Calculated properties

Task: estimate the r2SCAN result for RbCsAg3AuSb2 [Cm].
Answer: mean distance d_avg of the 4 nearest atoms from the Sb site 2.645 angstrom